{"compound": "C4H14O8P2Zn", "space_group": "C2/c", "method": "r2SCAN+rVV10", "splitting of the top two valence bands [eV]": 0.03}